Calculated properties

CsSn3Sb3 (Pnma, no. 62) / HSE / conventional cell volume 1071 Å³ / number of formula units Z 4 / volume per atom 38.25 Å³
tetragonal WO3 (P4/ncc, no. 130) / GGA-PBE / conventional cell volume 227.9 Å³ / number of atoms in the cell 16